* 4H-ZnS: PET-OMAD-S (machine-learned potential) conventional cell volume (Z = 4) 153.8 Å³